First-principles data

Compound  Space group  Theory  Result
IrGeP  Pmn2₁, #31  PET-OMAD-S (machine-learned potential)  unit-cell volume (6 atoms) 93.89 Å³
zinc selenate  I4̄, #82  r2SCAN+rVV10  unit-cell volume (12 atoms) 191.0 Å³
chalcopyrite BeSnP₂  -  PET-OMAD-S (machine-learned potential)  unit-cell volume (16 atoms) 312.3 Å³
vacancy-ordered double perovskite cesium tin(IV) bromide  -  DFT-LDA  unit-cell volume 1147 Å³; number of formula units Z 4; volume per atom 31.86 Å³